DFT-r2SCAN gives La$_6$Ir$_3$Pt (P2$_1$/m) a volume of the unit cell (20 atoms) of 583.8 Å³. r2SCAN+rVV10 predicts that PdGeS$_3$ (C2/m) has a unit cell volume (Z = 4) of 428.0 Å³.